Computed values

monoclinic lithium ytterbium tetraphosphate (space group No. 15) by r2SCAN -> energy separation between the spin-up and spin-down valence-band maxima 0.20 eV